DFT results

With hybrid DFT (HSE06), we obtain for NaBa2NpO6 (space group Fm-3m, No. 225) a calculated least direct gap of 3.15 eV.
Calculations on CaZrNI3 (space group P21/c) with r2SCAN+rVV10 yield a mean electron effective mass of 0.46 electron masses.
With r2SCAN+rVV10, we obtain for CsPaO3 (space group Pm-3m) a density of 7.94 g/cm³, an energy above competing phases of -138 meV/atom and a cohesive energy of 6.59 eV/atom.
With AM05, we obtain for GaBP2 (space group P-4m2, No. 115) (biaxial ε_∥ = +3%, (001) plane) an energy relative to the unstrained cell of 18.03 meV/atom and a mean in-plane stress, positive in tension of 6.004 GPa.